First-principles data

| Formula | Symmetry | Theory | Result |
|---|---|---|---|
| Ti5Ta4Co | P4/mmm | MACE-MPA-0 (machine-learned potential) | unit cell volume 166.6 Å³; number of formula units Z 1 |
| ZnO (zinc(II) oxide) | P6_3/mmc | PBE+D3(BJ) | unit cell volume (4 atoms) 56.80 Å³ |